Calculated properties

LDA run on B2PAs (space group P-4m2) finished: cell volume V (Z = 1) = 48.98 Å³
LDA run on RuMgTe (space group F-43m) finished: unit cell volume = 229.1 Å³, number of formula units Z = 4
PBE run on Li3PTe4 (space group I-42m) finished: unit-cell volume = 480.1 Å³, number of atoms in the cell = 16, volume per atom = 30.01 Å³
r2SCAN+rVV10 run on NaBiSe2 (space group R-3m) finished: volume of the conventional unit cell (hexagonal axes) = 316.7 Å³, number of atoms in the cell = 12
rev-vdW-DF2 run on As4PI (space group P4mm) finished: cell volume V = 145.4 Å³, number of atoms in the cell = 6
r2SCAN run on MoZnN2 (space group P63mc) finished: unit cell volume (Z = 2) = 84.00 Å³
r2SCAN+rVV10 run on LiAl3N2O2F12 (space group R-3m) finished: volume of the unit cell (hexagonal axes, 60 atoms) = 696.6 Å³, volume per atom = 11.61 Å³
PBEsol run on Pt3CuCo4 (space group Cm) finished: unit-cell volume (16 atoms) = 200.4 Å³
r2SCAN run on CuAg3 (space group P4/nmm) finished: cell volume = 126.5 Å³, number of formula units Z = 2, volume per atom = 15.81 Å³
SevenNet-0 (machine-learned potential) run on Ti4Bi2NaKO12 (space group Amm2) finished: conventional cell volume = 551.0 Å³, number of formula units Z = 2, volume per atom = 13.78 Å³
r2SCAN+U run on W2CaO6 (space group Pmn21) finished: volume of the unit cell = 227.3 Å³, number of formula units Z = 2, volume per atom = 12.63 Å³
BEEF-vdW run on Nd2Zr2O7 (space group Fd-3m) finished: unit-cell volume (88 atoms) = 1258 Å³
LDA run on BTeF (space group R3m) finished: cell volume V (hexagonal axes) = 168.4 Å³, number of formula units Z = 3
PBEsol run on Hg (space group P63/mmc) finished: unit cell volume (2 atoms) = 47.82 Å³, volume per atom = 23.91 Å³
MEAM (force field) run on NiFeMn (space group P3m1) finished: conventional cell volume = 35.24 Å³, number of atoms in the cell = 3, volume per atom = 11.75 Å³
r2SCAN run on AlCuBaSi2 (space group I-4m2) finished: cell volume V = 198.5 Å³, number of atoms in the cell = 10